DFT results

| Formula | Symmetry | System | Functional | Result |
|---|---|---|---|---|
| Tl5Cl4I | No. 123 | - | DFT-LDA | hole mass (harmonic mean over directions) 0.765 m_e |
| AgMnF3 | No. 140 | element: Mn | r2SCAN+U+V (U and V by linear response) | largest moment of an atom by r2SCAN+U+V 4.23 μB |